Calculated properties

zinc-blende GaBi was studied in GGA-PBEsol, where its unit-cell volume equals 254.0 Å³ and its number of formula units Z equals 4.
C1 In4 N2 O1 (I-42m, No. 121) was studied in MACE-MPA-0 (machine-learned potential), where its volume of the conventional unit cell equals 262.5 Å³ and its number of formula units Z equals 2.
H2 La2 S1 Te1 (P-3m1, No. 164) was studied in MS1, where its cell volume equals 122.5 Å³, its number of formula units Z equals 1 and its volume per atom equals 20.41 Å³.
Within r2SCAN+rVV10, Li2CdS2 (lithium cadmium sulfide) (Pna2_1, No. 33) is found to have a unit-cell volume of 373.6 Å³ and a number of atoms in the cell of 20.
CsAl3Te5 (P21/c) was studied in r2SCAN+rVV10, where its volume of the conventional unit cell equals 1326 Å³, its number of formula units Z equals 4 and its volume per atom equals 36.84 Å³.
Within rSCAN, cubic GeTe (Fm-3m, No. 225) is found to have a conventional cell volume of 212.6 Å³ and a number of atoms in the cell of 8.
Within PET-OMat-S (machine-learned potential), intermetallic TiCd (P4/nmm, No. 129) is found to have a volume of the conventional unit cell of 77.39 Å³ and a number of atoms in the cell of 4.
intermetallic CoNi2Pt (I4/mmm, No. 139) was studied in r²SCAN, where its unit cell volume equals 95.52 Å³, its number of atoms in the cell equals 8 and its volume per atom equals 11.94 Å³.
ordered InAs0.5Sb0.5 (R3m, No. 160) was studied in MACE-MPA-0 (machine-learned potential), where its unit-cell volume (hexagonal axes) equals 789.7 Å³, its number of atoms in the cell equals 24 and its volume per atom equals 32.90 Å³.
Within r2SCAN+rVV10, O5 Si1 Sn1 Zn1 (P-1, No. 2) is found to have a unit cell volume (80 atoms) of 982.4 Å³.
Within PET-OMat-S (machine-learned potential), intermetallic TaMo5Pt2 (P-4m2, No. 115) is found to have a volume of the conventional unit cell of 127.8 Å³ and a number of atoms in the cell of 8.
Within GGA-PBEsol, hexagonal BaBr2 is found to have a volume of the conventional unit cell of 292.5 Å³, a number of atoms in the cell of 9 and a volume per atom of 32.50 Å³.
Lu1 O2 Sb1 (C2/m, No. 12) was studied in optPBE-vdW, where its volume of the conventional unit cell (8 atoms) equals 138.8 Å³.
intermetallic VNi9In2 (P4/mmm, No. 123) was studied in r²SCAN, where its unit cell volume equals 144.8 Å³ and its number of atoms in the cell equals 12.
Within r²SCAN, CaCd2S3 (calcium cadmium sulfide) (C2/m, No. 12) is found to have a cell volume of 509.1 Å³ and a number of formula units Z of 4.
Within r²SCAN, Pb4Cd2Se5S (C2/m) is found to have a unit cell volume of 645.8 Å³ and a number of formula units Z of 2.
L12 Ni3Al was studied in GGA-PBEsol, where its unit cell volume (Z = 1) equals 43.57 Å³ and its volume per atom equals 10.89 Å³.
Within PET-MAD-S 1.6 (machine-learned potential), HfSnSe4 (hafnium tin selenide) (P4/mmm, No. 123) is found to have a unit cell volume of 148.4 Å³ and a number of formula units Z of 1.
Sr3Tm2Si5 (strontium thulium silicide) (P2_1/m, No. 11) was studied in r²SCAN, where its cell volume (Z = 4) equals 1001 Å³.
Within SevenNet-l3i5 (machine-learned potential), KPbCl3 (potassium lead chloride) (Pm-3m, No. 221) is found to have a volume of the unit cell (Z = 1) of 184.8 Å³.
cubic LaAlO3 was studied in r²SCAN, where its volume of the conventional unit cell (Z = 1) equals 54.30 Å³.
As2 In7 P5 (R3m, No. 160) was studied in GGA-PBE, where its volume of the conventional unit cell (hexagonal axes) equals 1148 Å³ and its number of formula units Z equals 3.
U2Np3TaN6 (uranium neptunium tantalum nitride) (C2/m, No. 12) was studied in r²SCAN, where its volume of the unit cell equals 333.1 Å³ and its number of formula units Z equals 2.
Within rev-vdW-DF2, YbFe2O4 (ytterbium iron oxide) (R-3m, No. 166) is found to have a cell volume V (hexagonal axes) of 251.6 Å³, a number of atoms in the cell of 21 and a volume per atom of 11.98 Å³.